{"formula": "CuPt-type InGaAs₂", "xc": "PBEsol", "unit cell volume (hexagonal axes) [Å³]": 306.3, "number of formula units Z": 3}